| Crystal | Symmetry | Case | Method | Remark | Result |
|---|---|---|---|---|---|
| Pb2O3 | P21/c | at 600 K | DFT-r2SCAN | - | lattice thermal conductivity 1.2 W/(m K); isotope-pure lattice thermal conductivity (LTC) 1.2 W/(m K); lattice thermal conductivity κL for 100 nm grains 1.1 W/(m K); lattice thermal diffusivity αL 0.49 mm²/s; constant-volume heat capacity 2.54 MJ/(m³ K); heat-capacity-weighted anharmonic phonon linewidth as a percentage of frequency 7.9 |
| triclinic C₁₀H₈O₄N₆ | #2 | - | r²SCAN+rVV10 | - | distance to the convex hull 372 meV/atom; cohesive energy Ec 4.98 eV per atom; D_calc 1.62 g cm⁻³ |
| SrNiAs2 | Cmcm | (100) surface, 8.7 Å film | DFT-PBEsol | - | D(E) averaged from about 0.2 eV below to about 0.2 eV above EF 0.494 states/eV per atom |
| a-O₇₁.₄₃Nb₂₈.₅₇ | - | Ag incorporated on the Nb site | DFT-HSE06 | this method failed its lab check; a learned potential made the glass | std. dev. of the -2/-4 charge transition level (above VBM, over sites) 0.10 eV; std. dev. of the 0/-3 charge transition level (above VBM, over sites) 0.11 eV; std. dev. of the -1/-4 charge transition level (above VBM, over sites) 0.10 eV |
| monoclinic Au₂Co₂TeO₆ | #12 | - | DFT-HSE06 | - | magnetic moment 0.55 μB per atom |
| orthorhombic HfTa₂Nb | #71 | - | DFT-r2SCAN | - | average Bader volume per Hf atom 16.1 Å^3; average Bader volume per Ta atom 20.4 Å^3; average Bader volume per Nb atom 18.8 Å^3 |
| Na2PdO3 | C2/m | at 600 K | DFT-r2SCAN | - | κ-weighted median phonon group velocity for transport along the most conductive direction 2.7 km/s; median lifetime of heat-carrying phonons along the direction of highest thermal conductivity 3.7 ps |
| InSb₀.₁₂₅P₀.₈₇₅/Al₀.₁₈₇₅In₀.₈₁₂₅As heterostructure, coherently strained to (001)-oriented InP₀.₇₅Sb₀.₂₅ | - | - | HSE06 + spin-orbit coupling | - | conduction band offset (Al0.1875In0.8125As relative to InSb0.125P0.875) -0.124 eV; valence band offset (InSb0.125P0.875 relative to Al0.1875In0.8125As) -0.020 eV; calculated Eg(InP₀.₈₇₅Sb₀.₁₂₅) 0.800 eV; calculated Eg(In₀.₈₁₂₅Al₀.₁₈₇₅As) 0.657 eV |
| tetragonal La₃BiO₂ | #139 | - | DFT-r2SCAN | - | La 5d electron count per atom (filled states) 1.7; mean energy of the filled lanthanum 5d states measured from the Fermi level -3.25 eV; La 4f electron count per atom (filled states) 0.2; mean energy of the filled lanthanum 4f states measured from the Fermi level -3.41 eV; Bi 6s electron count per atom (filled states) 1.6; mean energy of the filled bismuth 6s states measured from the Fermi level -11.25 eV |
| orthorhombic PbIn₂S₄ | #62 | at a temperature of 300 K | DFT-r2SCAN | - | lattice thermal conductivity 0.79 W/(m K); isotope-pure lattice thermal conductivity (LTC) 0.80 W/(m K); lattice thermal conductivity κL for 100 nm grains 0.73 W/(m K); lattice thermal diffusivity αL 0.46 mm²/s; constant-volume heat capacity 1.72 MJ/(m³ K); heat-capacity-weighted anharmonic phonon linewidth as a percentage of frequency 5.8 |
| Fe (110) on TaN-terminated Ta₂N (−12−11) | - | - | r²SCAN+rVV10 | this method failed its lab check | work of separation W_sep 4.16 J/m^2; work of adhesion (capped at twice the metal surface energy) 4.16 J/m^2; wetting angle 62 degrees |
| monoclinic Cs₂Pd₂USe₄ | #12 | - | r²SCAN+rVV10 | - | magnetic polarization J 0.067 T; spin polarization at the Fermi level 14 % |